CuAl (#99) by PET-OMat-S (machine-learned potential) → unit cell volume (Z = 4) 108.3 Å³, volume per atom 13.54 Å³
MgCdZn<sub>2</sub>O<sub>4</sub> (#8) by PET-OMat-S (machine-learned potential) → cell volume V 214.9 Å³, number of atoms in the cell 16
TiNbGeC (#164) by r²SCAN → volume of the unit cell (8 atoms) 110.8 Å³, volume per atom 13.85 Å³
Ca<sub>2</sub>Hf<sub>3</sub>O<sub>8</sub> (#12) by GGA-PBEsol → unit cell volume 361.4 Å³, number of atoms in the cell 26
CdI2-type HfS<sub>2</sub> by PBE+D3(BJ) → cell volume V (3 atoms) 64.86 Å³
3R-CuCrO<sub>2</sub> by WC (remark: not the ground state) → volume of the unit cell (hexagonal axes, 12 atoms) 128.9 Å³
NaLaZrO4 (P4/nmm) by GGA-PBEsol → volume of the unit cell 207.4 Å³, number of atoms in the cell 14, volume per atom 14.82 Å³
Ca<sub>2</sub>SiSe<sub>4</sub> (#227) by r2SCAN+rVV10 → unit cell volume (Z = 8) 1440 Å³, volume per atom 25.72 Å³
Y3Mg3Zn8 (Immm) by r²SCAN → unit cell volume 535.6 Å³, number of formula units Z 2
Li<sub>2</sub>TlAsO<sub>4</sub> (#121) by MACE-MPA-0 (machine-learned potential) → unit-cell volume 226.3 Å³, number of formula units Z 2, volume per atom 14.14 Å³
SrIr<sub>2</sub>CuGa<sub>4</sub> (#166) by GGA-PBEsol → unit-cell volume (hexagonal axes, 24 atoms) 421.4 Å³, volume per atom 17.56 Å³
Al<sub>4</sub>GeO<sub>8</sub> (#12) by r²SCAN → unit cell volume 257.1 Å³, number of atoms in the cell 26
Zn6SeS5 (P-62m) by r²SCAN → volume of the unit cell 202.1 Å³, number of formula units Z 1, volume per atom 16.84 Å³
Ca3PdGa3Ge2 (P-62m) by PET-OMAD-S (machine-learned potential) → volume of the unit cell (Z = 1) 178.4 Å³
cubic CdSe (#216) by r²SCAN → volume of the conventional unit cell (Z = 4) 231.3 Å³
BaPbCr<sub>2</sub>O<sub>8</sub> (#82) by PET-MAD-S 1.6 (machine-learned potential) → volume of the conventional unit cell (24 atoms) 355.8 Å³